Calculated properties

Within optB88-vdW, CaSnO3 in Pnma is found to have a unit cell volume of 252.2 Å³ and a number of atoms in the cell of 20.
Within r2SCAN meta-GGA, YZr3Ni5Sb5 in P1 is found to have a unit cell volume (Z = 1) of 284.6 Å³ and a volume per atom of 20.33 Å³.
ruthenium monosilicide (RuSi) in Fm-3m, no. 225 was studied in DFT (PBEsol), where its unit cell volume equals 113.6 Å³ and its number of formula units Z equals 4.
Au5Cu3 in P4/mmm, no. 123 was studied in optB88-vdW, where its unit cell volume equals 126.9 Å³, its number of formula units Z equals 1 and its volume per atom equals 15.86 Å³.
Ga3AlN3Sb in P3m1, no. 156 was studied in rev-vdW-DF2, where its unit cell volume equals 121.2 Å³, its number of formula units Z equals 1 and its volume per atom equals 15.15 Å³.
Within AM05, Ti3Sn in Cmcm is found to have a unit cell volume of 276.6 Å³, a number of atoms in the cell of 16 and a volume per atom of 17.29 Å³.
Within SevenNet-0 (machine-learned potential), ZrCo4Al8 in I4/mmm is found to have a unit cell volume of 360.8 Å³ and a number of formula units Z of 2.
CaZrN2 in R-3m was studied in PET-MAD-S 1.6 (machine-learned potential), where its unit cell volume (hexagonal axes, 12 atoms) equals 158.9 Å³.